DFT results

delta-Al3Ni2 (P-3m1, no. 164) | optPBE-vdW | unit cell volume (Z = 1) 69.83 Å³ | volume per atom 13.97 Å³
platinum germanide (Pt3Ge2) (Pnma, no. 62) | r2SCAN | unit cell volume (40 atoms) 644.4 Å³
lanthanum thallium bismuth selenide (LaTl2BiSe4) (P2/m, no. 10) | PET-OMat-S (machine-learned potential) | unit cell volume (8 atoms) 254.8 Å³
cobalt titanium oxide (Co3TiO8) (Immm, no. 71) | r2SCAN | unit cell volume (24 atoms) 217.2 Å³
WPtHg (P4/nmm) | vdW-DF3-opt1 | unit cell volume 104.3 Å³ | number of atoms in the cell 6
ordered Sn0.375Si0.625 (P-43m, no. 215) | PBE | unit cell volume (8 atoms) 206.4 Å³ | volume per atom 25.80 Å³
titanium molybdenum germanide (TiMoGe4) (P4/mmm, no. 123) | WC | unit cell volume (6 atoms) 91.73 Å³
lithium tin nitride (LiSnN) (P63mc, no. 186) | vdW-DF3-opt1 | unit cell volume (Z = 2) 89.97 Å³
4H-ZnSe (P63mc, no. 186) | PET-MAD-S 1.6 (machine-learned potential) | unit cell volume (8 atoms) 182.1 Å³
intermetallic Ti4PtNiAl6 (Imm2, no. 44) | EAM (force field) | unit cell volume (Z = 2) 390.1 Å³
KSbO3 (R-3) | r2SCAN | unit cell volume (hexagonal axes) 461.7 Å³ | number of atoms in the cell 30
palladium zinc iodide (Pd5ZnI) (P4/mmm, no. 123) | PBEsol | unit cell volume 117.1 Å³ | number of formula units Z 1 | volume per atom 16.73 Å³
β-MoGe2 | HSE06 | unit cell volume 89.02 Å³ | number of formula units Z 2
intermetallic Ta2CrCo (P4/mmm, no. 123) | vdW-DF | unit cell volume 59.85 Å³ | number of atoms in the cell 4
FeTi4(PO4)6 (P-1) | r2SCAN+U | unit cell volume (35 atoms) 441.0 Å³
C3S2 (Cmce) | rVV10 | unit cell volume (Z = 4) 406.7 Å³